compound	space group	case	method	remark	energy of substitution [eV]
monoclinic CaZrTi2O7	No. 5	substitutional N impurity at the O site (NO) (site 3 of 4), substitution level 1/21	r2SCAN+D3(BJ)-ATM	doubtful: it includes the strain energy of another functional's geometry	5.4
ScAgZn2	Fm-3m	Hf substituting for Sc, 1 in 8	r²SCAN	-	0.7
Cs2TlTiBr6	I4/mmm	I substituting for Br, 1 in 18	MACE-MPA-0 (machine-learned potential)	-	0.6
Ruddlesden-Popper Ba2ZrO4	I4/mmm	Bi substituting for Ba, 1 in 10	HSE	-	5.5